Calculated properties

Mg₂Pb₂SSe₃ (P4mm), +3% biaxial strain in the (110) plane
functional: WC
computed bandgap: 0.85 eV

Nb₅Ta₇ (Cmmm)
functional: r2SCAN
computed bandgap: 0.00 eV